Computed values

crystal; space group; method; result
GaGeAs; Pmn2₁; r2SCAN+rVV10; "volume of the unit cell 271.1 Å³; number of formula units Z 4"
Y₂Ag₂HfZrS₈; C2/m; r2SCAN; "unit cell volume 657.7 Å³; number of formula units Z 2"